r²SCAN shifted to the HSE06 gap run on NbTaCu3O8 (space group P1) finished: direct absorption onset at α = 1 μm⁻¹ = 3.48 eV, calculated excess of the optical onset over the energy gap = 0.18 eV, direct absorption onset at α = 10 μm⁻¹ = 3.80 eV, direct absorption coefficient at 589 nm = 0.00 per μm, theoretical maximum power conversion efficiency of a 0.5 μm thick solar cell from direct absorption = 1.4 %
hybrid DFT (HSE06) run on BiBeNa (space group P6_3/mmc) finished: enthalpy of formation = -0.1 eV atom⁻¹
DFT (r2SCAN) run on ordered Zr0.5Ti2.5N2 (space group C2/m) finished: second-order elastic constant C44 = 133 GPa, second-order elastic constant C55 = 84.8 GPa, second-order elastic constant C66 = 129 GPa, second-order elastic constant C15 = -14.5 GPa, second-order elastic constant C25 = -8.8 GPa, second-order elastic constant C35 = 13.7 GPa
DFT (r2SCAN) run on PtSr3P4 (space group Immm) finished: C_abs/V of a small sphere in water (400–700 nm) = 9.4 μm²/μm³, C_abs/V of a small sphere in water (700–1350 nm) = 2.8 μm²/μm³